Computed values

Crystal & Symmetry & Functional & Unit cell volume [Å³] & Number of formula units Z \\
\hline
K$_4$CaU$_3$S$_{12}$ & Im$\bar{3}$m & r²SCAN+rVV10 & 1098 & 2 \\